First-principles data

ordered Sc3Te0.5Se1.5 (P2_1/m) was studied in r²SCAN, where its log moment slope with log volume equals 0.35 and its hydrostatic bulk modulus equals 73.0 GPa.